According to DFT (r2SCAN), NaBa<sub>2</sub>IrO<sub>6</sub> (Fm-3m, #225) has a cell volume of 567.2 Å³ and a number of formula units Z of 4. According to optB86b-vdW, Ta<sub>2</sub>Ga (I4/mmm, #139) has a cell volume (Z = 2) of 101.9 Å³. According to PET-MAD-S 1.6 (machine-learned potential), V4AuAsN2 (P-6m2) has a cell volume (Z = 1) of 95.69 Å³. According to LC-ωPBE, In<sub>2</sub>Al<sub>3</sub>As<sub>2</sub>Sb<sub>3</sub> (R3m, #160) has a cell volume (hexagonal axes, 30 atoms) of 826.4 Å³ and a volume per atom of 27.55 Å³. According to DFT-PBE, rock-salt YN (Fm-3m) has a cell volume (8 atoms) of 118.1 Å³. At the PW91 level, AgPt3B (P6/mmm) shows a cell volume of 150.2 Å³ and a number of atoms in the cell of 10. At the DFT (LDA) level, PbGe3O8 (C2/m) shows a cell volume (Z = 2) of 240.1 Å³. At the hybrid DFT (HSE06) level, Cu<sub>2</sub>HgI<sub>4</sub> (I-4, #82) shows a cell volume of 482.7 Å³ and a number of formula units Z of 2.